1. LaCu3Se3 [#148]: r2SCAN unit-cell volume (hexagonal axes) 890.4 Å³, number of formula units Z 6